DFT results

- Ni3Sn4 [C2/m]: r2SCAN, harmonic top of the phonon spectrum by r2SCAN 245 cm⁻¹, lowest phonon among the waves that double the cell (negative if imaginary) by r2SCAN 58 cm⁻¹, ratio of the lowest phonon gap's upper edge to its lower (1 if there is no gap) by r2SCAN 1.07, harmonic heat capacity per volume at 298 K by r2SCAN 2.235 MJ/(m³·K)
- Er2PtAu [Pmc2_1]: r2SCAN, harmonic top of the phonon spectrum by r2SCAN 136 cm⁻¹, lowest phonon among the waves that double the cell (negative if imaginary) by r2SCAN 34 cm⁻¹, ratio of the lowest phonon gap's upper edge to its lower (1 if there is no gap) by r2SCAN 1, root-mean-square displacement of Pt along one axis at 0 K by r2SCAN 0.03407 Å, mean force constant of Pt by r2SCAN 87 N/m, root-mean-square displacement of Pt along one axis at 298 K by r2SCAN 0.09 Å